r²SCAN+U run on NiCoTeO6 (P4_2nm) finished: net magnetic moment μ = 0.33 μ_B/atom
r2SCAN run on CaCdHf2O6 (P2_1/m) finished: net magnetic moment μ = 0.00 μ_B/atom
r2SCAN run on Co2In2Si3 (P6_3/mmc) finished: net magnetic moment μ = 0.00 μ_B/atom
r²SCAN+U run on Ba2AlUO6 (Fm-3m) finished: net magnetic moment μ = 0.00 μ_B/atom
PBEsol run on VRuIrGa (F-43m), (110) surface, 4.2 Å film finished: net magnetic moment μ = 0.00 μ_B/atom
r2SCAN run on YCu3O6 (P6/mmm) finished: net magnetic moment μ = 0.00 μ_B/atom
HSE06 run on Cu6SnWS8 (P-4m2) finished: net magnetic moment μ = 0.00 μ_B/atom
r2SCAN run on Y2Sc2Ge2O (I4/mmm) finished: net magnetic moment μ = 0.23 μ_B/atom
r2SCAN run on Ca2LaSc (P4mm) finished: net magnetic moment μ = 0.04 μ_B/atom
DD-r²SCANH run on hexagonal gadolinium oxide (P-3m1), under +3.38% shear between [1-100] and [0001] finished: net magnetic moment μ = 2.80 μ_B/atom
r²SCAN+rVV10 run on FeTe (Cmme) finished: net magnetic moment μ = 0.00 μ_B/atom
r2SCAN run on Np2Pt2Sn (P4/mbm) finished: net magnetic moment μ = 1.49 μ_B/atom